Formula & Space group & System & Theory & Remark & Energy of formation [eV] \\
\hline
FePd$_3$ & I4/mmm & neutral Pd-on-Fe antisite (PdFe), 32-atom supercell, Fe-rich conditions & r2SCAN & doubtful: it includes the strain energy of another functional's geometry & 0.66 \\